Simulation summary

cubic V3In in #223 by MS-PBEl -> cell volume (8 atoms) 122.4 Å³, volume per atom 15.30 Å³
Ni2O3 in R-3c by SevenNet-l3i5 (machine-learned potential) -> cell volume (hexagonal axes) 285.1 Å³, number of formula units Z 6, volume per atom 9.504 Å³
cubic LiHgReO4 in #216 by r2SCAN -> cell volume (Z = 4) 614.9 Å³
orthorhombic Rh6Ga5 in #71 by r2SCAN -> cell volume 311.1 Å³, number of atoms in the cell 22